| Compound | Space group | System | Method | Remark | Result | measured |
|---|---|---|---|---|---|---|
| SnTeSe₄ | C2/m | at 600 K | r2SCAN+rVV10 | - | phonon thermal conductivity (κph) 1.9 W/m-K; kL (no isotope scattering) 1.9 W/m-K; phonon thermal conductivity κph in grains of size 100 nm 1.5 W/m-K; lattice heat diffusivity 1.3 mm²/s; volumetric heat capacity at constant volume 1.51 MJ/(m³ K); anharmonic phonon linewidth as a percentage of phonon frequency (weighted by heat capacity) 6.5 | - |
| Sn in place of Si at the interface of WSi2(110) on Si(001) | - | 1.12×10¹⁴ per cm² | r²SCAN | an idealized interface; this method failed its lab check | Schottky barrier height for electrons 0.55 eV; hole barrier height 0.23 eV | - |
| Ru₂Ca₂Ge₂C | C2/m | - | r²SCAN | - | interband ε2 at 3 eV 12; interband ε2 at 5 eV 6.4 | - |
| C15H16O5 | P-1 | - | r2SCAN+rVV10 | - | energy above the convex hull 173 meV atom⁻¹; cohesive energy 4.97 eV atom⁻¹; density ρ 1.48 g cm⁻³ | - |
| PbSe3 | Pnma | - | r2SCAN+rVV10 | - | Pb 6s partial density of states at the Fermi level per eV per Pb atom 0.002; Pb 6p partial density of states at the Fermi level per eV per Pb atom 0.013; Se 4p partial density of states at the Fermi level per eV per Se atom 0.011 | - |
| FeRu₄Ga₃ intermetallic | I4/mmm | - | r²SCAN | - | ρλ figure of merit along the worst transport axis 15.1 ×10⁻¹⁶ Ω m² | - |
| actinium titanium oxide Ac₂Ti₃O₉ | P3̄m1 | (112̄1)-oriented surface | r²SCAN | - | surface IP 6.42 eV | - |
| Mg2B2O5 | P-1 | interstitial Mg, in the growth that favours it most | r2SCAN with HSE06 band edges | - | defect formation energy of the +2 charge state for EF at the valence band edge -4.73 eV; defect formation energy of the 0 charge state for EF at the valence band edge 5.31 eV | - |
| RuRb₂Br₂F₄ | P1̄ | - | r²SCAN | - | average Bader charge of Rb 0.90 e; average Bader charge of Ru 1.84 e; average Bader charge of Br -0.47 e; average Bader charge of F -0.68 e | - |
| MgMoRh6 | P4/mmm | - | r²SCAN | - | average Bader charge of Mg 1.61 e; average Bader charge of Mo 1.09 e; average Bader charge of Rh -0.45 e | - |
| hexagonal close-packed Zr | - | +4.5% shear strain between [11-20] and [0001] | SCAN+rVV10 | - | calculated band gap Eg 0.00 eV | unstrained Zr (hexagonal, P63/mmc): band gap = 0 eV (a metal, no gap) |
| Mg₄Ag₃ intermetallic | I4/mmm | - | PBEsol | - | electronic DOS in a window of about ±0.2 eV centered on the Fermi energy 0.270 states/eV per atom | - |
| CuLa₂SbS₆ | P2₁/c | - | r²SCAN | - | average Bader charge of La 1.97 e; average Bader charge of Cu 0.68 e; average Bader charge of Sb 1.58 e; average Bader charge of S -1.03 e | - |
| CaAuGaAl₂ intermetallic | I4mm | - | r²SCAN | metallic, and in good metals electrons carry most of the heat | electronic contribution to the thermal conductivity at 300 K (Wiedemann–Franz law) 65 W/m-K; ratio of bulk modulus to shear modulus 1.87; compressional wave velocity 4.79 km/s; shear wave velocity 2.67 km/s; average acoustic velocity 2.98 km/s; ΘD 328 K; minimum lattice thermal conductivity κ_min 0.77 W/m-K | - |
| tantalum gallium carbide Ta₃GaC | Cmcm | Mo-for-Ta substitution (Mo_Ta) (15-fold site), 1 in 18 | r²SCAN | - | electronic DOS in a window of about ±0.4 eV centered on the Fermi energy 0.363 states/eV per atom | - |
| ScHBr₂ | R3m | - | r2SCAN+rVV10 | - | cell volume per atom 19.3 Å³/atom | - |